First-principles data

La₄MgMo₂O₁₂ (P1̄, #2)
functional: r²SCAN+U
unit cell volume: 259.2 Å³
number of formula units Z: 1
volume per atom: 13.64 Å³

Sr₂NiTaO₆ (Fm3̄m, #225)
functional: PBEsol
unit cell volume: 474.2 Å³
number of formula units Z: 4
volume per atom: 11.86 Å³